Calculations on Ca2NpO4 (Pbam) with r²SCAN yield an E_hull of 28 meV per atom, a cohesive energy E_c of 6.23 eV/atom, a density ρ of 6.26 g/cm3 and a formation energy with SOC of -3.394 eV/atom.

With r²SCAN+U, we obtain for ZnMnGe₂O₆ (C2/c) an E_hull of 21 meV per atom and a density ρ of 4.87 g/cm3.

Calculations on C4H7NO4 (P21) with r²SCAN+rVV10 yield an E_hull of 109 meV per atom, a cohesive energy E_c of 4.65 eV/atom and a density ρ of 1.75 g/cm3.

Calculations on BaCu₂SiSeS₃ (P1) with r²SCAN yield an E_hull of 36 meV per atom, a cohesive energy E_c of 4.26 eV/atom and a density ρ of 4.23 g/cm3.